HSE06 with spin-orbit coupling where it matters, over all directions gives spinel MgIn2S4 (carriers: electrons) a conduction-band effective mass of 0.40 m₀.
r2SCAN meta-GGA predicts that tetragonal MgSnO3 (space group I4/mcm) has a conduction-band effective mass of 0.27 m₀.
r2SCAN meta-GGA predicts that cubic Ir3Si7 (space group Im-3m) has a conduction-band effective mass of 0.35 m₀.
DFT (PBEsol) gives cubic KBaAs (space group F-43m) a conduction-band effective mass of 0.23 m₀.
r²SCAN+U+rVV10 gives triclinic WBrCl3 (space group P-1) a conduction-band effective mass of 3.80 m₀.
r²SCAN+rVV10 predicts that Rb3Tl4Cl8 (space group C2/m) has a conduction-band effective mass of 18.00 m₀.
DFT-LDA gives trigonal ordered Ga0.625Al0.375Te0.375Se0.625 (space group P3m1) (external pressure of 2 GPa) (remark: doubtful: the result may owe much to the strain of another method's geometry) a conduction-band effective mass of 0.39 m₀.
rev-vdW-DF2 predicts that monoclinic ordered In0.5Ga0.5Te0.5S0.5 (space group Cm) (Cm ordering, 50% unlike pairs) (remark: doubtful: the gap is so narrow that the bands may be inverted) has a conduction-band effective mass of 0.33 m₀.
r2SCAN meta-GGA predicts that rhombohedral RbK2LaF6 (space group R3) has a conduction-band effective mass of 0.63 m₀.
HSE06 hybrid DFT gives Mg3HgZn2S2Se4 (space group P1) a conduction-band effective mass of 0.18 m₀.
vdW-DF3-opt2 predicts that monoclinic Cs2RbNbSe3Te (space group Cm) has a conduction-band effective mass of 1.15 m₀.
DFT (PBEsol) predicts that rock-salt NaCl (space group Fm-3m) has a conduction-band effective mass of 0.39 m₀.
r²SCAN+U gives trigonal NaAc3Co2O9 (space group P321) a conduction-band effective mass of 1.30 m₀.
DFT (PBEsol) gives monoclinic LiCdInSe3 (space group Cm) ((010) biaxial strain, ε = +3%) a conduction-band effective mass of 0.14 m₀.
r2SCAN meta-GGA gives hexagonal Ca3Be6(B3O10)(BO3)2F (space group P6_3/m) a conduction-band effective mass of 3.80 m₀.
r2SCAN meta-GGA gives rhombohedral Li7USe6 (space group R3) a conduction-band effective mass of 13.00 m₀.
r²SCAN+rVV10 gives BaMg2P2 (space group P-3m1) a conduction-band effective mass of 0.43 m₀.
HSE06+D3 predicts that monoclinic C7H4BrNSe (space group P2_1) has a conduction-band effective mass of 2.18 m₀.
r²SCAN+rVV10 gives trigonal SrB2O3F2 (space group P31m) a conduction-band effective mass of 0.50 m₀.
r2SCAN meta-GGA gives LiNd3SiS7 (space group P63) a conduction-band effective mass of 0.85 m₀.
r²SCAN+rVV10 predicts that PbCl4 (space group C2/c) has a conduction-band effective mass of 1.00 m₀.
r²SCAN+rVV10 predicts that monoclinic Na3PrY2Te6 (space group C2/m) has a conduction-band effective mass of 0.46 m₀.
r2SCAN meta-GGA predicts that monoclinic KRhF4 (space group P2_1/c) has a conduction-band effective mass of 4.10 m₀.
r²SCAN+rVV10 predicts that LaGaSe2 (space group P21/m) has a conduction-band effective mass of 0.38 m₀.
r²SCAN+rVV10 predicts that orthorhombic Cs3ZnI5 (space group Pnma) has a conduction-band effective mass of 0.53 m₀.
r²SCAN+rVV10 gives monoclinic K2Sn2S5 (space group C2/c) a conduction-band effective mass of 0.56 m₀.
r2SCAN meta-GGA gives monoclinic BaCO3 (space group P21/m) a conduction-band effective mass of 1.40 m₀.
r2SCAN meta-GGA predicts that monoclinic ordered Cs0.5K0.5IO3 (space group Pm) (+1.5% (001) biaxial strain, out-of-plane dimension fixed) has a conduction-band effective mass of 0.61 m₀.
r²SCAN+rVV10 gives triclinic C16H16N4O (space group P-1) a conduction-band effective mass of 7.60 m₀.
r²SCAN+U gives SrCdCoF6 (space group P-31c) a conduction-band effective mass of 0.58 m₀.
r²SCAN+U predicts that monoclinic Na2VSiO4(CO3) (space group P2_1/m) has a conduction-band effective mass of 7.50 m₀.
vdW-DF-cx predicts that triclinic BaPtSe6 (space group P-1) (remark: doubtful) has a conduction-band effective mass of 0.47 m₀.